Computed values

CuMn2InO4 (space group P-3m1) | r2SCAN+U | bulk modulus 126 GPa
Pb$_3$MgSnS$_5$ (space group R3m, No. 160) | PBEsol | bulk modulus 63 GPa
lithium gallate (space group Pna2$_1$, No. 33) | r2SCAN | bulk modulus 95 GPa
Mn$_2$CoAl$_2$B$_2$ (space group Cmmm, No. 65) | r2SCAN | bulk modulus 147 GPa
SrAu$_2$In$_2$ (space group Pnma, No. 62) | r2SCAN+rVV10 | bulk modulus 69 GPa
RbKCdSn (space group Amm2) | PBEsol | bulk modulus 14 GPa
Co7Cu (space group Fm-3m) | BEEF-vdW | bulk modulus 183 GPa
Tm4BS3 (space group R-3m) | PBEsol | bulk modulus 100 GPa
Mn4AlGe (space group Pmc21) | r2SCAN | bulk modulus 81 GPa
CrO(PO$_4$) (space group Cc, No. 9) | r2SCAN+U | bulk modulus 57 GPa
Ti$_2$PdAu (space group P4/mmm, No. 123) | r2SCAN | bulk modulus 156 GPa
Ca$_2$MgCu$_4$Ga$_3$ (space group P$\bar{4}$m2, No. 115) | r2SCAN | bulk modulus 71 GPa
ScMgAgSn (space group Pmmm, No. 47) | r2SCAN | bulk modulus 72 GPa
Li4NiCuN2 (space group P-3m1) | r2SCAN | bulk modulus 81 GPa
As2TeSe2 (space group C2/m) | r2SCAN+rVV10 | bulk modulus 27 GPa
orthorhombic GeS2 (space group Fdd2) | r2SCAN+rVV10 | bulk modulus 23 GPa; vs lab value: GeS2 (amorphous): bulk modulus 13.5 GPa
VCoP (space group Pnma, No. 62) | r2SCAN | bulk modulus 214 GPa
NaAgAl$_2$S$_4$ (space group I$\bar{4}$, No. 82) | PBEsol | bulk modulus 57 GPa
Ta6MnGa (space group Pm-3) | r2SCAN | bulk modulus 184 GPa
Ba2Si5N8 (space group Pmn21) | r2SCAN | bulk modulus 174 GPa
Ca$_2$Ni$_4$InAs$_3$ (space group P$\bar{4}$m2, No. 115) | r2SCAN | bulk modulus 104 GPa
Pd$_5$SnGe (space group P4/mmm, No. 123) | r2SCAN | bulk modulus 164 GPa
La$_2$Cu$_2$Ga (space group Immm, No. 71) | r2SCAN | bulk modulus 64 GPa
Cd$_2$Zn$_2$S$_3$Se (space group Fmm2, No. 42) | PET-OMat-S (machine-learned potential) | bulk modulus 57 GPa
NaSrLaBr$_6$ (space group P3, No. 143) | PET-MAD-S 1.6 (machine-learned potential) | bulk modulus 34 GPa
HfZr$_2$Ru$_4$Ge$_2$Si$_2$ (space group Immm, No. 71) | PET-OMat-S (machine-learned potential) | bulk modulus 180 GPa
cadmium antimonide (space group Pbca, No. 61) | r2SCAN+D4 | bulk modulus 48 GPa
TiVNi$_6$ (space group P$\bar{6}$m2, No. 187) | r2SCAN | bulk modulus 223 GPa
LaAu$_2$InGe (space group P4/nmm, No. 129) | r2SCAN | bulk modulus 93 GPa
SrCaN$_4$ (space group C2, No. 5) | HSE06 | bulk modulus 58 GPa
LaIrGeN (space group P4/nmm, No. 129) | HSE06 | bulk modulus 162 GPa
CaNi$_2$As$_2$ (space group I4/mmm, No. 139) | r2SCAN | bulk modulus 94 GPa